Calculated properties

| Crystal | Symmetry | Method | Result |
|---|---|---|---|
| MnCu2SiSe4 | I-42m | DFT-PBEsol | total magnetic moment per atom 0.6 μB per atom |
| SnP7 | P21/c | DFT-r2SCAN | incompressibility 32 GPa |
| Cs3LaCl6 | C2/c | r²SCAN+rVV10 shifted to the HSE06 gap | principal index of refraction at λ = 589 nm with vibration direction 11° from c 1.66; index of refraction along b at a wavelength of 589 nm 1.67; RI at 589 nm (vibration direction 20° from a) 1.67 |
| UCr2K2Te6 | C2/m | r²SCAN+rVV10 | formation enthalpy -0.8 eV atom⁻¹ |